Calculated properties

1. rhombohedral Bi2PdYLi3 (R3m, #160): r2SCAN+rVV10 conventional cell volume (hexagonal axes) 440.8 Å³, number of atoms in the cell 21
2. orthorhombic ZrMnCu2S4 (Fmm2, #42): HISS conventional cell volume (32 atoms) 669.0 Å³